Computed values

Task: estimate the r²SCAN result for PdXe2F2 [I4/mmm].
Answer: cell volume V (10 atoms) 331.8 Å³

Q: What does non-SCC DFTB (tight binding) give for SiO2 [C2221]?
A: The conventional cell volume (24 atoms) is 333.7 Å³ and the volume per atom is 13.90 Å³.

Q: What does MACE-MPA-0 (machine-learned potential) give for monoclinic KO3Cl?
A: The unit-cell volume is 191.4 Å³ and the number of formula units Z is 2.

Task: estimate the WC result for GaKSe2 [C2/c].
Answer: conventional cell volume 469.8 Å³ and number of formula units Z 4